Simulation summary

MACE-MPA-0 (machine-learned potential) gives AgInGeSe4 (I-4) a unit cell volume of 386.7 Å³ and a number of formula units Z of 2.

r²SCAN predicts that beta-Li3N (P63/mmc) has a unit cell volume of 67.36 Å³, a number of atoms in the cell of 8 and a volume per atom of 8.420 Å³.

r²SCAN predicts that TaAl5 (R32) has a unit cell volume (hexagonal axes, Z = 3) of 287.1 Å³ and a volume per atom of 15.95 Å³.

SevenNet-0 (machine-learned potential) predicts that UAuGa (P63/mmc) has a unit cell volume of 118.5 Å³ and a number of formula units Z of 2.

r²SCAN predicts that Li3NbSeTe3 (R3m) has a unit cell volume (hexagonal axes) of 669.7 Å³, a number of formula units Z of 3 and a volume per atom of 27.90 Å³.

GGA-PBEsol gives CeIr3B2 (P6/mmm) a unit cell volume of 80.30 Å³, a number of formula units Z of 1 and a volume per atom of 13.38 Å³.

r²SCANh gives scheelite-type SrMoO4 a unit cell volume of 348.2 Å³ and a number of formula units Z of 4.

r²SCAN+rVV10 predicts that SrOsHgH6 (F-43m) has a unit cell volume (36 atoms) of 381.6 Å³ and a volume per atom of 10.60 Å³.

r²SCAN predicts that Zr5Pb3Si (P63/mcm) has a unit cell volume of 396.5 Å³ and a number of formula units Z of 2.

HSE gives Y2Cu2O5 (I41/amd) a unit cell volume (36 atoms) of 483.1 Å³ and a volume per atom of 13.42 Å³.

r²SCAN gives MgZnSeS (P3m1) a unit cell volume of 91.04 Å³ and a number of atoms in the cell of 4.

DFT-LDA gives CuHg2InSe4 (I-42m) a unit cell volume of 408.7 Å³ and a number of formula units Z of 2.

r²SCAN gives Na2S·5H2O (Cmcm) a unit cell volume of 688.3 Å³ and a number of atoms in the cell of 72.

r²SCAN gives K3Au3Ga (C2/m) a unit cell volume of 805.8 Å³ and a number of atoms in the cell of 28.

PET-OMat-S (machine-learned potential) gives GdYSb2 (R-3m) a unit cell volume (hexagonal axes) of 364.7 Å³ and a number of atoms in the cell of 12.

r²SCAN+rVV10 predicts that FeGa2S5 (Pmn21) has a unit cell volume (32 atoms) of 582.1 Å³.

MS2 predicts that PbGe (F-43m) has a unit cell volume (8 atoms) of 249.1 Å³.

GGA-PBE predicts that Tm2Co3Ga9 (Cmcm) has a unit cell volume of 876.4 Å³ and a number of atoms in the cell of 56.

r²SCAN predicts that La2RhSe (R-3m) has a unit cell volume (hexagonal axes) of 333.3 Å³ and a number of atoms in the cell of 12.

GGA-PBEsol gives Ti2VC3 (P4/mmm) a unit cell volume of 113.7 Å³ and a number of formula units Z of 2.

GGA-PBE predicts that LiCuO (I4/mmm) has a unit cell volume of 280.6 Å³ and a number of formula units Z of 8.

PET-OMAD-S (machine-learned potential) predicts that MoVW2 (F-43m) has a unit cell volume of 239.1 Å³, a number of atoms in the cell of 16 and a volume per atom of 14.94 Å³.

DFT-LDA gives HfZr2TiN4 (P-6m2) a unit cell volume of 87.07 Å³, a number of atoms in the cell of 8 and a volume per atom of 10.88 Å³.

r²SCAN-L predicts that CrBr3 (R-3) has a unit cell volume (hexagonal axes, Z = 6) of 685.2 Å³ and a volume per atom of 28.55 Å³.